Calculated properties

Formula; Symmetry; Theory; Result; experimental value
CdSb2S3Br2; C2/m; HSE06; calculated least direct gap 2.20 eV; -
LaLi2KF6; P4/mmm; r2SCAN; calculated least direct gap 6.16 eV; -
WNa2Cl6; P-31c; r2SCAN+rVV10; calculated least direct gap 0.31 eV; -
SrNaBr3; R-3; HSE06; calculated least direct gap 5.68 eV; -
barium oxide; P4/nmm; HSE06; calculated least direct gap 4.90 eV; BaO (NaCl type, Fm-3m): smallest direct gap 3.98 eV (single crystal, 2 K, direct gap at X point)
stibiocolumbite (NbSbO4); -; HSE06; "calculated least direct gap 3.81 eV; calculated band gap with spin-orbit coupling 3.71 eV"; band gap 3.1 eV (powder), band gap 3.12 eV (powder)
Mg2TiO6Te; R-3; r2SCAN+rVV10; calculated least direct gap 3.96 eV; -
Cs2CeI6; Fm-3m; HSE06; calculated least direct gap 1.84 eV; -